Within HSE06 hybrid DFT, the (0 0 1) wolframite-type gallium tantalate surface (7.4 Å film) is found to have an average nearest-neighbor distance of 1.891 Å, a film thickness (nucleus to nucleus) of 6.597 Å and a minimum distance between any two atoms of 1.820 Å.